{"formula": "Na7SbO6", "sg": "R3", "xc": "PBEsol", "lowest optical phonon frequency at Γ (imaginary shown as negative) [1/cm]": 71.94, "mean clamped-ion dielectric constant": 3.206, "mean long-wavelength refractive index": 1.791, "extraordinary minus ordinary refractive index": -0.003}
{"formula": "K2EuSiSe5", "sg": "P21/c", "xc": "RPBE", "local spin moment on Eu [μ_B]": 6.85}
{"formula": "TlBa₂NbO₆ (thallium barium niobium oxide)", "sg": "R3̄, rhombohedral", "case": "(112̄6) facet", "xc": "r²SCAN", "surface energy γ [J/m2]": 1.02}
{"formula": "Ag-Zn-Al compound AgZnAl", "sg": "P3m1, trigonal", "xc": "r²SCAN", "CIELAB lightness L*": 91, "CIELAB a* (+ red, − green)": 0.00, "CIELAB yellow-blue coordinate b*": 2, "metric chroma C*ab": 2}
{"formula": "ordered Hg₀.₄Zn₀.₆Se", "sg": "Cm, monoclinic", "case": "neutral selenium vacancy (VSe) (site 2 of 5), 30-atom cell, from the pure elements", "xc": "r²SCAN", "formation energy [eV]": 1.45}
{"formula": "Ba₂SrCr₂O₈ (barium strontium chromium oxide)", "sg": "P1, triclinic", "xc": "r2SCAN+U", "hull distance [meV atom⁻¹]": 7, "ρ_calc [g/cc]": 5.03}
{"formula": "MgAl₂Te₄ (magnesium aluminum telluride)", "sg": "I4̄, tetragonal", "xc": "N12", "lowest optical phonon frequency at Γ (imaginary shown as negative) [1/cm]": 56.38, "mean clamped-ion dielectric constant": 6.980, "mean long-wavelength refractive index": 2.642, "extraordinary minus ordinary refractive index": 0.050}
{"formula": "Ba-Zn-Sn compound Ba₃Zn₂Sn₃", "sg": "Cmcm, orthorhombic", "xc": "r²SCAN", "CIELAB lightness L*": 74, "CIELAB a* (+ red, − green)": -1, "CIELAB yellow-blue coordinate b*": 5, "metric chroma C*ab": 6}
{"formula": "CdGaSbTe", "sg": "R3m, rhombohedral", "xc": "r2SCAN+rVV10", "LTC in the direction of easiest heat flow at 300 K from the phonon Boltzmann equation at the r2SCAN level [W/m·K]": 7.38}
{"formula": "Sr-Ir compound SrIr₃", "sg": "R3̄m, rhombohedral", "xc": "r²SCAN", "energy width ΔE of the hyperbolic window [eV]": 0.00, "mean imaginary part of the interband dielectric function from 800 to 2500 nm": 57}
{"formula": "KSrInAs2", "sg": "C2/m", "xc": "r2SCAN+SOC", "valence-band split-off energy [eV]": 0.15, "spin splitting of the valence band [meV]": 0.00, "valence-band spin-splitting constant [eV Å]": 0.00, "conduction-electron spin splitting [meV]": 0.00, "spin-splitting parameter α of the conduction band [eV Å]": 0.00}
{"formula": "Ba3Sc2O5Se", "sg": "P4/mmm", "case": "electrons", "xc": "HSE06+SOC", "Seebeck coefficient (1e+18 cm⁻³ doping, 300 K) [μV K⁻¹]": -435, "Seebeck coefficient (1e+19 cm⁻³ doping, 300 K) [μV K⁻¹]": -242, "Seebeck coefficient (1e+20 cm⁻³ doping, 300 K) [μV K⁻¹]": -93, "Seebeck coefficient (1e+21 cm⁻³ doping, 300 K) [μV K⁻¹]": -33}
{"formula": "Mg-Pt-Ga compound Mg₄PtGa₃", "sg": "Pmm2, orthorhombic", "xc": "r²SCAN", "Drude plasma energy ħΩ_p [eV]": 5.72, "rms electron group velocity at EF [×10⁵ m/s]": 8.78, "resistivity–mean free path product (ρλ) [×10⁻¹⁶ Ω m²]": 14.3, "ħω_p,min [eV]": 3.50, "largest principal plasma frequency [eV]": 7.01, "ρλ along the most favorable axis [×10⁻¹⁶ Ω m²]": 10.9}
{"formula": "Ag₂MgSiS₄", "sg": "I4̄2m, tetragonal", "xc": "r2SCAN+rVV10", "incompressibility [GPa]": 67}
{"formula": "RbCr₅S₈ (rubidium chromium sulfide)", "sg": "C2/m, monoclinic", "case": "+1.5% biaxial strain in the (001) plane", "xc": "HSE06", "maximum local spin moment [μ_B]": 3.097}
{"formula": "Au-In-Pd compound AuInPd₂", "sg": "P4/mmm, tetragonal", "xc": "vdW-DF2", "remark": "without LO-TO splitting", "highest Γ-point phonon frequency [1/cm]": 135}
{"formula": "Im-3m Fe(110) on Pca21 HfO2(110)", "xc": "r2SCAN+rVV10", "shortest nearest-neighbour distance across the interface [Å]": 1.96, "dipole potential step across the interface [eV]": 1.51}
{"formula": "Tl₂CdBr₃Cl", "sg": "Immm, orthorhombic", "xc": "r2SCAN+rVV10", "hull distance [meV atom⁻¹]": 56, "cohesion energy [eV atom⁻¹]": 2.72, "ρ_calc [g/cc]": 5.84, "DFT+SOC formation energy [eV atom⁻¹]": -0.984}
{"formula": "tetragonal yttrium orthoniobate", "case": "chlorine substitutional on oxygen (ClO), in the growth that favours it most", "xc": "r2SCAN with HSE06 band edges", "defect formation energy at the valence band maximum (q = 0) [eV]": 2.41, "defect formation energy at the valence band maximum (q = -1) [eV]": 6.85}
{"formula": "KInPuCl₅ (potassium indium plutonium chloride)", "sg": "P1̄, triclinic", "xc": "r2SCAN+U", "average QTAIM charge of K [e]": 0.88, "average QTAIM charge of In [e]": 0.80, "average QTAIM charge of Pu [e]": 2.06, "average QTAIM charge of Cl [e]": -0.75}
{"formula": "V-Mn-Ni compound V₄Mn₃Ni", "sg": "Pmmm, orthorhombic", "xc": "r²SCAN", "orbital-resolved DOS at EF for V 3d (eV⁻¹ per V atom)": 0.65, "orbital-resolved DOS at EF for Mn 3d (eV⁻¹ per Mn atom)": 0.43, "orbital-resolved DOS at EF for Ni 3d (eV⁻¹ per Ni atom)": 0.59}
{"formula": "Ca₂PbZr₃O₉ (calcium lead zirconium oxide)", "sg": "Pnma, orthorhombic", "xc": "r²SCAN", "calculated band gap [eV]": 3.61}
{"formula": "BaSrGa4O8", "sg": "Imm2", "xc": "r²SCAN", "Ga–O nearest-neighbor distance [Å]": 1.84, "Sr–O nearest-neighbor distance [Å]": 2.53, "Ba–O nearest-neighbor distance [Å]": 2.78}
{"formula": "Y-Mg compound Y₃Mg₅", "sg": "Cmmm, orthorhombic", "xc": "r²SCAN", "calculated band gap [eV]": 0.00}
{"formula": "CuIn3P2S2", "sg": "P-4m2", "case": "holes", "xc": "r2SCAN+SOC", "remark": "The undoped crystal's own electrons and holes change the coefficient by 10 μV/K or more up to 10¹⁸ per cm³ at 300 K, up to 10¹⁹ at 600 K and up to 10²⁰ at 900 K, and the second set's often at heavier doping and lower temperature too. Those values, of which some even have their sign reversed, hang on the gap, and on giving electrons and holes the same relaxation time. r2SCAN usually makes a gap too narrow. HSE06 gives these bands a gap of 1.02 eV", "Seebeck coefficient (1e+18 cm⁻³ doping, 600 K) [μV K⁻¹]": -178, "Seebeck coefficient (1e+19 cm⁻³ doping, 600 K) [μV K⁻¹]": 246, "Seebeck coefficient (1e+20 cm⁻³ doping, 600 K) [μV K⁻¹]": 316, "Seebeck coefficient (1e+21 cm⁻³ doping, 600 K) [μV K⁻¹]": 144}
{"formula": "MoCr₂₂C₆ (molybdenum chromium carbide)", "sg": "Fm3̄m, cubic", "xc": "r²SCAN", "EFG Vzz (Mo) [×10²¹ V/m²]": 1.60, "asymmetry parameter of the electric field gradient at Mo": 0.90, "Mo quadrupolar coupling magnitude [MHz]": 0.850, "max. NQR freq. (Mo) [MHz]": 0.229, "EFG Vzz (C) [×10²¹ V/m²]": 0.64, "asymmetry parameter of the electric field gradient at C": 0.31}
{"formula": "Cs2PtH4", "sg": "P42/mnm", "xc": "r²SCAN", "enthalpy of formation [eV atom⁻¹]": -0.49}
{"formula": "Sc-Pd-Al compound ScPd₂Al₃", "sg": "P6/mmm, hexagonal", "xc": "r²SCAN", "wavelength of the dip in R(λ) [nm]": 500, "reflectivity at the bottom of the spectral dip [%]": 35}
{"formula": "ordered Mg₀.₂₅Cd₀.₇₅O", "sg": "P4̄3m, cubic", "case": "lithium substitutional on magnesium (LiMg)", "xc": "r2SCAN with HSE06 band edges", "remark": "further charges may be stable", "donor ionization energy (+/0) [eV]": 1.32, "acceptor ionization energy (0/-) [eV]": 0.59, "charge-state transition level (0/-) under the CBM [eV]": 1.24}
{"formula": "Zr-V-Mo compound Zr₂V₃Mo", "sg": "R3̄m, rhombohedral", "xc": "r²SCAN", "intensity reflection coefficient at 450 nm [%]": 62, "intensity reflection coefficient at 550 nm [%]": 64, "intensity reflection coefficient at 633 nm [%]": 62, "intensity reflection coefficient at 650 nm [%]": 62}
{"formula": "K₂CuMnCl₆ (potassium copper manganese chloride)", "sg": "I4/mmm, tetragonal", "xc": "r2SCAN+U", "Cu–Cl nearest-neighbor distance [Å]": 2.32, "Mn–Cl nearest-neighbor distance [Å]": 2.41, "K–Cl nearest-neighbor distance [Å]": 3.43}
{"formula": "Sn(PO₄)F", "sg": "Pnma, orthorhombic", "xc": "r²SCAN", "P–O nearest-neighbor distance [Å]": 1.53, "Sn–O nearest-neighbor distance [Å]": 1.99, "Sn–F nearest-neighbor distance [Å]": 2.05}